* TlVHBr2 (space group Cmcm): HSE cell volume (Z = 4) 512.4 Å³, volume per atom 25.62 Å³
* Cd2OTe (space group Pnma): r²SCAN cell volume V (16 atoms) 362.7 Å³